Formula	Space group	Method	Result
V2CuSi	P4/mmm	HISS	unit cell volume 49.16 Å³; number of atoms in the cell 4
AlW2	Fmmm	DFT (PBEsol)	unit cell volume (Z = 4) 184.1 Å³; volume per atom 15.34 Å³
CoNiSi	F-43m	SevenNet-l3i5 (machine-learned potential)	unit cell volume 153.4 Å³; number of formula units Z 4
Ti2Te	Cmcm	DFT (PBEsol)	unit cell volume (Z = 4) 211.8 Å³; volume per atom 17.65 Å³
CmPS3	P21/c	r²SCAN+rVV10	unit cell volume 437.8 Å³; number of atoms in the cell 20
Pb3GeO8	P2	DFT (PBEsol)	unit cell volume (12 atoms) 150.9 Å³; volume per atom 12.57 Å³
YIrSi	F-43m	r2SCAN meta-GGA	unit cell volume (Z = 4) 247.6 Å³
strontium metasilicate	Pm-3m	HSE06 hybrid DFT	unit cell volume 48.55 Å³; number of atoms in the cell 5
MgPb4S4Se	Imm2	DFT (PBEsol)	unit cell volume 495.2 Å³; number of formula units Z 2
Ti4C3N	Pm-3m	r2SCAN meta-GGA	unit cell volume (Z = 1) 79.82 Å³
ScGaO3	C2/m	r2SCAN meta-GGA	unit cell volume (20 atoms) 236.0 Å³
GaAlSb2	P-4m2	DFT-LDA	unit cell volume 112.2 Å³; number of formula units Z 1
BeZnS2	I-42d	DFT (PBEsol)	unit cell volume (16 atoms) 264.0 Å³
tetragonal bismuth oxyiodide	-	PBE+D3	unit cell volume (6 atoms) 146.3 Å³
half-Heusler LiZnAs	F-43m	DFT (PBEsol)	unit cell volume 203.6 Å³; number of atoms in the cell 12; volume per atom 16.96 Å³
Lu2Re2Al	Cmmm	r2SCAN meta-GGA	unit cell volume (10 atoms) 199.4 Å³; volume per atom 19.94 Å³